{"formula": "Ag4AuTe5", "sg": "I4/m, No. 87", "xc": "r2SCAN+rVV10", "ΔE_hull [meV/atom]": 48, "cohesive energy per atom [eV per atom]": 2.93, "density of states at the Fermi level [per eV per atom]": 0.49, "Sommerfeld parameter γ from the bare DOS at E_F [mJ/(mol K²)]": 11.6, "density [g/cm3]": 8.67, "SOC-corrected formation energy [eV per atom]": -0.032}